DFT results

| Compound | Space group | Method | Volume of the unit cell (Z = 2) [Å³] |
|---|---|---|---|
| KNd2NbO6 | P21/c | DFT (r2SCAN) | 308.4 |